## M-YTaO4, zirconium incorporated on the yttrium sublattice (Zr_Y), in the growth limit that most favours this defect
r2SCAN with HSE06 band edges results
defect formation energy of the +1 charge state for EF at the valence band edge: -3.85 eV
defect formation energy of the 0 charge state for EF at the valence band edge: 0.87 eV
defect formation energy of the -1 charge state for EF at the valence band edge: 6.38 eV

## Li2HPO3·H2O (space group No. 14), nitrogen incorporated on the oxygen sublattice (N_O), defect on 4e at 0.26, 0.14, 0.25, at the chemical potentials of the phases the host would decompose to
r2SCAN+rVV10 with HSE06 band edges results
defect formation energy of the +1 charge state for EF at the valence band edge: -2.44 eV
defect formation energy of the -1 charge state for EF at the valence band edge: 6.06 eV

## Hf3Ni4Bi4 (space group I-42m), Hf vacancy, site 4d at 0 0.5 0.25, in the growth that favours it most
r2SCAN with HSE06 band edges results
remark: further charges may be stable
defect formation energy of the -1 charge state for EF at the valence band edge: 2.99 eV
defect formation energy of the -2 charge state for EF at the valence band edge: 3.34 eV
defect formation energy of the -3 charge state for EF at the valence band edge: 3.64 eV
defect formation energy of the -4 charge state for EF at the valence band edge: 4.12 eV

## Ba3SrO4 (space group No. 65), strontium self-interstitial (Sr_i), in the growth limit that most favours this defect
r2SCAN with HSE06 band edges results
remark: further charges may be stable
defect formation energy of the 0 charge state for EF at the valence band edge: 4.51 eV

## Ag2CdSiTe2Se2 (space group No. 5), nitrogen incorporated on the tellurium sublattice (N_Te), in the growth limit that most favours this defect
r2SCAN+rVV10 with HSE06 band edges results
defect formation energy of the 0 charge state for EF at the valence band edge: 3.83 eV
defect formation energy of the -1 charge state for EF at the valence band edge: 3.90 eV

## K3BAs2 (space group No. 15), boron vacancy (V_B), in the growth limit that most favours this defect
r2SCAN+rVV10 with HSE06 band edges results
defect formation energy of the +1 charge state for EF at the valence band edge: -0.09 eV
defect formation energy of the 0 charge state for EF at the valence band edge: 0.00 eV
defect formation energy of the -1 charge state for EF at the valence band edge: 1.67 eV
defect formation energy of the -2 charge state for EF at the valence band edge: 4.39 eV

## HfO2 (space group No. 29), aluminum at an interstitial site (Al_i), in the growth limit that most favours this defect
r2SCAN with HSE06 band edges results
remark: further charges may be stable
defect formation energy of the +3 charge state for EF at the valence band edge: -8.26 eV
defect formation energy of the 0 charge state for EF at the valence band edge: 5.84 eV
defect formation energy of the -1 charge state for EF at the valence band edge: 10.78 eV

## MgZnO2 (space group No. 156), oxygen vacancy (V_O), lattice site 1a (0 0 0.61), growth environment most favourable for its incorporation
r2SCAN with HSE06 band edges results
remark: further charges may be stable
defect formation energy of the +2 charge state for EF at the valence band edge: -2.61 eV
defect formation energy of the +1 charge state for EF at the valence band edge: -0.61 eV
defect formation energy of the 0 charge state for EF at the valence band edge: 1.26 eV

## Cd5SeS4 (space group No. 160), cadmium vacancy (V_Cd), lattice site 3a (0 0 0), growth environment most favourable for its incorporation
r2SCAN+rVV10 with HSE06 band edges results
remark: further charges may be stable
defect formation energy of the +2 charge state for EF at the valence band edge: 1.60 eV
defect formation energy of the 0 charge state for EF at the valence band edge: 2.05 eV
defect formation energy of the -1 charge state for EF at the valence band edge: 2.24 eV
defect formation energy of the -2 charge state for EF at the valence band edge: 3.46 eV

## PdGeS3 (space group No. 12), germanium self-interstitial (Ge_i), in the growth limit that most favours this defect
r2SCAN+rVV10 with HSE06 band edges results
defect formation energy of the +2 charge state for EF at the valence band edge: -0.09 eV

## Sr2CaP2 (space group No. 72), sulfur incorporated on the phosphorus sublattice (S_P), in the growth limit that most favours this defect
r2SCAN+rVV10 with HSE06 band edges results
remark: further charges may be stable
defect formation energy of the +1 charge state for EF at the valence band edge: -0.44 eV

## C8H6Cl2O4 (space group No. 62), chlorine vacancy (V_Cl), μi fixed by the host's decomposition phases
r2SCAN+rVV10 with HSE06 band edges results
defect formation energy of the 0 charge state for EF at the valence band edge: 2.13 eV